DFT results

Compound  Space group  Theory  Electron effective mass m_n* (density of states) [mₑ]  Effective DOS N_c (T = 300 K) [cm^-3]  Energy difference between the first and second conduction bands [eV]  Hole effective mass [mₑ]  m*_DOS,h [mₑ]  N_v at 300 K [cm^-3]
Y5LiS8  I-4  DFT (r2SCAN)  0.73  1.6e+19  0.15  1.1  2.8  1.2e+20